DFT results

- Ag2SnGeS4 (Pmn21): r2SCAN Fröhlich α (electrons) 1.16, polaron binding energy for electrons 31 meV, polaron-renormalized electron effective mass 0.85 m0, average ħω_LO 27 meV
- Lu2MoO6 (I-42m): r2SCAN Fröhlich α (electrons) 5.45, polaron binding energy for electrons 337 meV, Frohlich coupling strength for holes 4.85, E_bind of the hole polaron 296 meV, average ħω_LO 56 meV
- orthorhombic perovskite GaHoO3: r2SCAN Fröhlich α (electrons) 1.71, polaron binding energy for electrons 125 meV, polaron-renormalized electron effective mass 0.60 m0, Frohlich coupling strength for holes 4.32, E_bind of the hole polaron 332 meV, average ħω_LO 72 meV
- GaMg2CuS4 (I-42m): r2SCAN Fröhlich α (electrons) 0.513, polaron binding energy for electrons 25 meV, polaron-renormalized electron effective mass 0.27 m0, Frohlich coupling strength for holes 1.56, E_bind of the hole polaron 76 meV, average ħω_LO 48 meV
- c-HfO2: r2SCAN Fröhlich α (electrons) 2.18, polaron binding energy for electrons 177 meV, polaron-renormalized electron effective mass 1.4 m0, Frohlich coupling strength for holes 2.38, E_bind of the hole polaron 193 meV, polaron-renormalized hole effective mass 1.6 m0
- Cd3HgSe4 (Pmn21): r2SCAN+rVV10 and r2SCAN Fröhlich α (electrons) 0.352, polaron binding energy for electrons 7.1 meV, polaron-renormalized electron effective mass 0.069 m0, Frohlich coupling strength for holes 1.10, E_bind of the hole polaron 22 meV, average ħω_LO 20 meV
- V5Rb3O14 (P31m): r2SCAN Fröhlich α (electrons) 4.99, polaron binding energy for electrons 313 meV, Frohlich coupling strength for holes 5.98, average ħω_LO 64 meV
- CdS (P63mc): r2SCAN+rVV10 and r2SCAN Fröhlich α (electrons) 0.528, polaron binding energy for electrons 20 meV, polaron-renormalized electron effective mass 0.17 m0, Frohlich coupling strength for holes 1.27, E_bind of the hole polaron 48 meV, polaron-renormalized hole effective mass 1.4 m0
- Ge7F16 (Cc): r2SCAN+rVV10 and r2SCAN Fröhlich α (electrons) 9.20, Frohlich coupling strength for holes 15.0, average ħω_LO 40 meV
- OsSbSe (P21/c): r2SCAN Fröhlich α (electrons) 0.553, polaron binding energy for electrons 15 meV, polaron-renormalized electron effective mass 1.7 m0, average ħω_LO 28 meV
- CaSnV2O8 (C2/m): r2SCAN Fröhlich α (electrons) 4.36, polaron binding energy for electrons 298 meV, Frohlich coupling strength for holes 3.77, E_bind of the hole polaron 256 meV, polaron-renormalized hole effective mass 6.2 m0, average ħω_LO 65 meV
- PtP2S6 (C2): r2SCAN+rVV10 and r2SCAN Fröhlich α (electrons) 0.197, polaron binding energy for electrons 8.4 meV, polaron-renormalized electron effective mass 0.78 m0, Frohlich coupling strength for holes 0.282, E_bind of the hole polaron 12 meV, polaron-renormalized hole effective mass 1.6 m0
- Bi2Mg2Sr (P-3m1): r2SCAN+rVV10 and r2SCAN Fröhlich α (electrons) 0.224, polaron binding energy for electrons 4.8 meV, polaron-renormalized electron effective mass 0.073 m0, Frohlich coupling strength for holes 0.501, E_bind of the hole polaron 11 meV, polaron-renormalized hole effective mass 0.44 m0
- YbRbBr3 (Pnma): r2SCAN+rVV10 and r2SCAN Fröhlich α (electrons) 2.70, polaron binding energy for electrons 43 meV, polaron-renormalized electron effective mass 0.55 m0, average ħω_LO 15 meV
- Li5NbO5 (C2/c): r2SCAN Fröhlich α (electrons) 2.85, polaron binding energy for electrons 241 meV, polaron-renormalized electron effective mass 1.8 m0, average ħω_LO 81 meV
- BiZnSr2Sb (Cmc21): r2SCAN+rVV10 and r2SCAN Fröhlich α (electrons) 0.264, polaron binding energy for electrons 4.7 meV, polaron-renormalized electron effective mass 0.10 m0, Frohlich coupling strength for holes 0.473, E_bind of the hole polaron 8.3 meV, polaron-renormalized hole effective mass 0.29 m0